Calculated properties

Calculations on MnFeAl [I4mm] with r2SCAN yield a net moment of 5.78 μB/formula unit.
Calculations on (H3O)SiH3F2 [P1] with r2SCAN+D4 yield a total magnetic moment per formula unit of 0.00 μB.
With PBE, we obtain for B2 HfRu a magnetic moment per formula unit of 0.00 μB.
With rev-vdW-DF2, we obtain for Cr2SeTe [P4mm] (remark: another spin order may be lower) a magnetic moment of 0.65 μB/formula unit.